r²SCAN predicts that Ba2CuGa5 (space group Cmcm, orthorhombic) has a mean Bader charge (Ba) of 1.24 e, a mean Bader charge (Cu) of -0.47 e and a mean Bader charge (Ga) of -0.40 e.
HSE06+SOC gives n-type conduction in barium gallate (space group Cc, monoclinic) a Seebeck coefficient at 300 K (doping 1e+18 per cm³) of -373 μV/K, a Seebeck coefficient at 300 K (doping 1e+19 per cm³) of -186 μV/K and a Seebeck coefficient at 300 K (doping 1e+20 per cm³) of -55 μV/K.
r²SCAN gives TiGaF5 (space group C2/c) a calculated widest gap near the Fermi level of 1.889 eV and a calculated gap between filled and empty levels of 1.889 eV.
r²SCAN predicts that VNi12In3 (space group P4/mmm, tetragonal) has a states at the Fermi level per eV per atom of its element (V 3d) of 0.39, a states at the Fermi level per eV per atom of its element (Ni 3d) of 0.65, a states at the Fermi level per eV per atom of its element (In 5s) of 0.078 and a states at the Fermi level per eV per atom of its element (In 5p) of 0.13.